Simulation summary

Pd4CuBi (C2/m) was studied in r²SCAN, where its modulus of the bismuth nuclear quadrupole coupling e²Qq/h equals 138 MHz and its highest ν_NQR(Bi) equals 21.5 MHz.
MgSb2Se4 (C2/m) was studied in r2SCAN+rVV10, where its modulus of the antimony nuclear quadrupole coupling e²Qq/h equals 27.6 MHz and its highest ν_NQR(Sb) equals 8.10 MHz.
Within r²SCAN, TaCrAl (Imma) is found to have a modulus of the chromium nuclear quadrupole coupling e²Qq/h of 6.97 MHz, a highest ν_NQR(Cr) of 3.48 MHz, a Vzz at the Al nucleus of -1.76 ×10²¹ V/m², an aluminum electric field gradient (EFG) asymmetry parameter of 0.94, a modulus of the aluminum nuclear quadrupole coupling e²Qq/h of 6.25 MHz and a highest ν_NQR(Al) of 1.67 MHz.
Within r2SCAN+rVV10, C20H14F4I2N4O2 (P-1) is found to have a modulus of the iodine nuclear quadrupole coupling e²Qq/h of 2173 MHz and a highest ν_NQR(I) of 651 MHz.
Within r²SCAN, Co2TaGa (P63/mmc) is found to have a modulus of the tantalum nuclear quadrupole coupling e²Qq/h of 1062 MHz, a highest ν_NQR(Ta) of 227 MHz, a Vzz at the Ga nucleus of 10.1 ×10²¹ V/m², a gallium electric field gradient (EFG) asymmetry parameter of 0.16, a modulus of the gallium nuclear quadrupole coupling e²Qq/h of 41.7 MHz and a highest ν_NQR(Ga) of 20.9 MHz.
LaMgAl4 (P6/mmm) was studied in r²SCAN, where its modulus of the magnesium nuclear quadrupole coupling e²Qq/h equals 2.40 MHz, its highest ν_NQR(Mg) equals 0.719 MHz, its Vzz at the Al nucleus equals 1.10 ×10²¹ V/m², its aluminum electric field gradient (EFG) asymmetry parameter equals 0.00, its modulus of the aluminum nuclear quadrupole coupling e²Qq/h equals 3.90 MHz and its highest ν_NQR(Al) equals 1.17 MHz.
Within r2SCAN+U, KCrSnO4 (Pm) is found to have a modulus of the chromium nuclear quadrupole coupling e²Qq/h of 6.11 MHz, a highest ν_NQR(Cr) of 3.08 MHz, a Vzz at the Sn nucleus of 9.32 ×10²¹ V/m² and a tin electric field gradient (EFG) asymmetry parameter of 0.31.
BaSc2Sn2O (P4/mmm) was studied in r²SCAN, where its modulus of the scandium nuclear quadrupole coupling e²Qq/h equals 6.39 MHz, its highest ν_NQR(Sc) equals 1.24 MHz, its Vzz at the Sn nucleus equals 21.4 ×10²¹ V/m², its tin electric field gradient (EFG) asymmetry parameter equals 0.00, its Vzz at the O nucleus equals -1.69 ×10²¹ V/m² and its oxygen electric field gradient (EFG) asymmetry parameter equals 0.00.
Within r2SCAN+rVV10, BaLaNiS3 (Cmcm) is found to have a modulus of the lanthanum nuclear quadrupole coupling e²Qq/h of 38.2 MHz, a highest ν_NQR(La) of 8.16 MHz, a Vzz at the Ni nucleus of -17.9 ×10²¹ V/m², a nickel electric field gradient (EFG) asymmetry parameter of 0.29, a modulus of the nickel nuclear quadrupole coupling e²Qq/h of 70.2 MHz and a highest ν_NQR(Ni) of 35.6 MHz.
CsCaTiCl6 (C2) was studied in r2SCAN+U+rVV10, where its modulus of the calcium nuclear quadrupole coupling e²Qq/h equals 0.976 MHz, its highest ν_NQR(Ca) equals 0.208 MHz, its Vzz at the Ti nucleus equals 8.73 ×10²¹ V/m², its titanium electric field gradient (EFG) asymmetry parameter equals 0.06, its modulus of the titanium nuclear quadrupole coupling e²Qq/h equals 52.2 MHz and its highest ν_NQR(Ti) equals 11.2 MHz.
Within r²SCAN, Ti5GaSb2 (I4/mcm) is found to have a modulus of the antimony nuclear quadrupole coupling e²Qq/h of 168 MHz and a highest ν_NQR(Sb) of 46.5 MHz.
LiCe2O2S2 (C2/m) was studied in r²SCAN, where its modulus of the oxygen nuclear quadrupole coupling e²Qq/h equals 0.331 MHz, its highest ν_NQR(O) equals 0.099 MHz, its Vzz at the S nucleus equals -1.05 ×10²¹ V/m², its sulfur electric field gradient (EFG) asymmetry parameter equals 0.04, its modulus of the sulfur nuclear quadrupole coupling e²Qq/h equals 1.77 MHz and its highest ν_NQR(S) equals 0.884 MHz.
Within r²SCAN, Rb2K2F5 (Cmce) is found to have a modulus of the potassium nuclear quadrupole coupling e²Qq/h of 2.08 MHz and a highest ν_NQR(K) of 1.04 MHz.
Rb2CaCdSb2 (Ibam) was studied in r2SCAN+rVV10, where its modulus of the calcium nuclear quadrupole coupling e²Qq/h equals 1.73 MHz, its highest ν_NQR(Ca) equals 0.360 MHz, its Vzz at the Cd nucleus equals -2.77 ×10²¹ V/m², its cadmium electric field gradient (EFG) asymmetry parameter equals 0.20, its Vzz at the Sb nucleus equals -18.2 ×10²¹ V/m² and its antimony electric field gradient (EFG) asymmetry parameter equals 0.57.
BaLaInO4 (P21/c) was studied in r²SCAN, where its modulus of the lanthanum nuclear quadrupole coupling e²Qq/h equals 57.3 MHz, its highest ν_NQR(La) equals 11.3 MHz, its Vzz at the In nucleus equals -5.59 ×10²¹ V/m², its indium electric field gradient (EFG) asymmetry parameter equals 0.65, its modulus of the indium nuclear quadrupole coupling e²Qq/h equals 104 MHz and its highest ν_NQR(In) equals 16.8 MHz.
Within r2SCAN+rVV10, C12H34Gd2N2O26P4 (P-1) is found to have a modulus of the gadolinium nuclear quadrupole coupling e²Qq/h of 331 MHz and a highest ν_NQR(Gd) of 171 MHz.
Within r2SCAN+rVV10, Ca2AuBi (P4/mmm) is found to have a modulus of the bismuth nuclear quadrupole coupling e²Qq/h of 176 MHz and a highest ν_NQR(Bi) of 29.4 MHz.
Within r2SCAN+U, Cs2RbVF6 (R-3m) is found to have a modulus of the rubidium nuclear quadrupole coupling e²Qq/h of 0.924 MHz, a highest ν_NQR(Rb) of 0.462 MHz, a Vzz at the V nucleus of 8.56 ×10²¹ V/m², a vanadium electric field gradient (EFG) asymmetry parameter of 0.00, a modulus of the vanadium nuclear quadrupole coupling e²Qq/h of 10.8 MHz and a highest ν_NQR(V) of 2.31 MHz.
MnP-type MoAs (Pnma) was studied in r²SCAN, where its modulus of the arsenic nuclear quadrupole coupling e²Qq/h equals 51.2 MHz and its highest ν_NQR(As) equals 26.2 MHz.
Within r2SCAN+rVV10, CsCeCuI6 (C2) is found to have a modulus of the copper nuclear quadrupole coupling e²Qq/h of 7.40 MHz and a highest ν_NQR(Cu) of 3.94 MHz.
MoPd2Ag (P4/mmm) was studied in r²SCAN, where its modulus of the palladium nuclear quadrupole coupling e²Qq/h equals 4.48 MHz, its highest ν_NQR(Pd) equals 1.34 MHz, its Vzz at the Ag nucleus equals 2.38 ×10²¹ V/m² and its silver electric field gradient (EFG) asymmetry parameter equals 0.00.
Within r²SCAN, ScTaPt6 (P4/mmm) is found to have a modulus of the tantalum nuclear quadrupole coupling e²Qq/h of 142 MHz and a highest ν_NQR(Ta) of 30.5 MHz.
Within r²SCAN, La2Zn4GeSi3 (P-4m2) is found to have a modulus of the germanium nuclear quadrupole coupling e²Qq/h of 58.6 MHz and a highest ν_NQR(Ge) of 9.76 MHz.
Within r²SCAN, Ba2ZnGa7 (P-4m2) is found to have a modulus of the zinc nuclear quadrupole coupling e²Qq/h of 11.8 MHz and a highest ν_NQR(Zn) of 3.53 MHz.